Computed values

[r2SCAN+rVV10] tetragonal NbNi2Pd in I4/mmm, #139: density = 10.07 g/cc, E_compound − E_competing phases = 66 meV/atom, E_coh per atom = 5.53 eV/atom, Fermi-level density of states = 0.38 per eV per atom
[r²SCAN] rhombohedral ErMo3 in R-3m, #166: density = 9.94 g/cc, E_compound − E_competing phases = 176 meV/atom, Fermi-level density of states = 0.90 per eV per atom
[optB86b-vdW] ReB2-type tungsten diboride: density = 11.89 g/cc, E_compound − E_competing phases = -51 meV/atom, Fermi-level density of states = 0.11 per eV per atom [measured: WB2 (hexagonal): density = 12.75 g/cm³]
[r²SCAN] cubic perovskite PbMoO3: density = 9.04 g/cc, E_compound − E_competing phases = 109 meV/atom, E_coh per atom = 5.10 eV/atom, Fermi-level density of states = 0.31 per eV per atom
[r2SCAN+rVV10] orthorhombic CsRb2VTe4 in Cmc21, #36: density = 4.22 g/cc, E_compound − E_competing phases = 50 meV/atom, E_coh per atom = 3.08 eV/atom
[r2SCAN+rVV10] rock-salt zirconium monoxide: density = 7.50 g/cc, E_coh per atom = 6.93 eV/atom, Fermi-level density of states = 0.439 per eV per atom
[r2SCAN+rVV10] amorphous Ta2O5–BaO–SiO2 (41.8 mol% Ta2O5, 32.6 mol% BaO, 25.5 mol% SiO2) (remark: a learned potential made the glass): density = 6.39 g/cc
[r2SCAN+rVV10] hexagonal RbCuGe2Te3 in P63/m, #176: density = 5.17 g/cc, E_compound − E_competing phases = 84 meV/atom, E_coh per atom = 3.22 eV/atom
[r²SCAN] amorphous Fe39Co31B30 (at.%) (remark: a learned potential made the glass): density = 7.53 g/cc
[r²SCAN] trigonal Mg3Zn3Mn2Mo7ON14 in P3m1, #156: density = 7.09 g/cc, E_compound − E_competing phases = 14 meV/atom, Fermi-level density of states = 0.04 per eV per atom
[r2SCAN+D3(BJ)] trigonal TiPt2S2Se4 in P3m1, #156: density = 7.306 g/cc, average nearest-neighbor distance = 2.474 Å, lattice parameter a = 3.621 Å, lattice parameter c = 16.38 Å, mean Ti-site bond distance (CN = 6) = 2.520 Å
[r2SCAN+rVV10] KGaTe2 in C2/c: density = 4.31 g/cc, E_compound − E_competing phases = 15 meV/atom, E_coh per atom = 3.06 eV/atom
[r2SCAN+U] monoclinic YCoMnF7 in Cc, #9: density = 4.44 g/cc, E_compound − E_competing phases = 39 meV/atom
[r²SCAN] orthorhombic Cr3B4 in Immm, #71, spin-restricted: density = 6.02 g/cc, E_coh per atom = 5.37 eV/atom, Fermi-level density of states = 0.582 per eV per atom [measured: Cr3B4 (orthorhombic, Immm): density = 5.76 g/cm³]
[r²SCAN] cubic Ti2NbMo in F-43m, #216: density = 7.00 g/cc
[r2SCAN+rVV10] amorphous In19Se81 (remark: a learned potential made the glass): density = 4.88 g/cc
[r²SCAN] MoMn5C3 in Cm: density = 7.01 g/cc, E_compound − E_competing phases = 63 meV/atom, E_coh per atom = 4.99 eV/atom, Fermi-level density of states = 0.55 per eV per atom
[PBEsol] monoclinic Ba2PbGeO6 in P21, #4: density = 6.004 g/cc, average nearest-neighbor distance = 2.026 Å, lattice parameter a = 4.376 Å, b-axis length = 13.71 Å, lattice parameter c = 5.998 Å, conventional-cell β = 90.35 °
[r²SCAN] monoclinic Ag2BeSiO4 in Pc, #7: density = 5.87 g/cc, E_compound − E_competing phases = 15 meV/atom, E_coh per atom = 5.11 eV/atom
[r2SCAN+rVV10] trigonal Be3TeSe2 in P31, #144: density = 4.61 g/cc, E_compound − E_competing phases = 29 meV/atom, E_coh per atom = 4.01 eV/atom
[r²SCAN] monoclinic Bi23TcTe24Se24 in Cm, #8: density = 6.69 g/cc, E_compound − E_competing phases = 70 meV/atom, E_coh per atom = 2.67 eV/atom
[r2SCAN+rVV10] orthorhombic Cs2CaTe2 in Cmc21, #36: density = 3.83 g/cc, E_compound − E_competing phases = 77 meV/atom, E_coh per atom = 3.21 eV/atom
[r²SCAN] monoclinic Ta3AgSi in Cm, #8: density = 13.37 g/cc, E_compound − E_competing phases = 88 meV/atom, E_coh per atom = 6.58 eV/atom
[r²SCAN] La2PdIrO6 in Pbca: density = 7.95 g/cc, E_compound − E_competing phases = 93 meV/atom, E_coh per atom = 5.83 eV/atom
[r²SCAN] monoclinic Fe4As4Sb3P in Cm, #8: density = 7.712 g/cc, average nearest-neighbor distance = 2.380 Å, lattice parameter a = 10.85 Å, b-axis length = 5.933 Å, lattice parameter c = 8.109 Å, conventional-cell β = 130.7 °
[r2SCAN+rVV10] amorphous Ge26Si34Te40 (at.%) (remark: a learned potential made the glass): density = 4.556 g/cc, modulus of elasticity = 38.046 GPa, mean coordination number = 3.203, mean bond length = 2.520 Å, formation energy = 0.101 eV/atom
[r2SCAN+rVV10] amorphous Ta2O5–HfO2 (70.9 mol% Ta2O5, 29.1 mol% HfO2) (remark: a learned potential made the glass): density = 7.886 g/cc, modulus of elasticity = 102.904 GPa, cation coordination number (mean) = 5.810, mean bond length = 1.991 Å, formation energy = -3.127 eV/atom
[r²SCAN] rhombohedral YCoZn4 in R3m, #160: density = 7.35 g/cc, E_coh per atom = 2.64 eV/atom, Fermi-level density of states = 0.219 per eV per atom
[r²SCAN] amorphous Zr54Nb46 (at.%) (remark: a learned potential made the glass): density = 7.289 g/cc, mean coordination number = 12.663, mean bond length = 3.121 Å, formation energy = 0.153 eV/atom
[r²SCAN] monoclinic GdV in P21/c, #14: density = 7.19 g/cc, E_compound − E_competing phases = 61 meV/atom, E_coh per atom = 4.29 eV/atom, Fermi-level density of states = 0.96 per eV per atom
[r²SCAN] tetragonal La2Pt4ZnGa3 in P-4m2, #115 (remark: elastically unstable): density = 11.4 g/cc
[LDA] hexagonal Ni3Ge2Sb in P6/mmm, #191: density = 8.60 g/cc, E_compound − E_competing phases = 89 meV/atom, Fermi-level density of states = 0.57 per eV per atom